First-principles data

monoclinic O2Zr, Sc substituting for Zr complexed with Ga substituting for Zr
functional: HSE06
remark: the host may rearrange around Ga_Zr–Sc_Zr(0)
defect magnetic moment μ in the q = 0 state: 0 μ_B